DFT results

Cu6P2S in P-3m1; PBEsol, Reuss's bound at 300 K; bulk modulus in the Reuss approximation at 300 K calculated with the PBEsol functional: 116.1 GPa